Simulation summary

r2SCAN meta-GGA gives Al₅Mn₃ (I4/mmm) a cell volume V (16 atoms) of 225.4 Å³.